First-principles data

formula; space group; functional; cell volume (Z = 2) [Å³]; volume per atom [Å³]
Be16 C1 Ge8 P32 Si7; I-4; r2SCANh; 2139; 16.71